Cs3IO5 (#63) / self-consistent phonons (a learned potential corrected by r²SCAN, on DFT's structure as the potential relaxed it when warm) / SCPH static frequency of the lowest cell-doubling phonon at 300 K with an r2SCAN-corrected MLIP -11 cm^-1 / static ω(Γ) of the lowest optical branch at T = 300 K (SCPH, ML potential corrected to r2SCAN) 42 cm^-1 / lowest static phonon frequency in the supercell at 300 K (SCPH, r2SCAN-corrected potential) -11 cm^-1 / anharmonicity score σ^A at 300 K from SCPH using an r2SCAN-corrected MLIP 0.28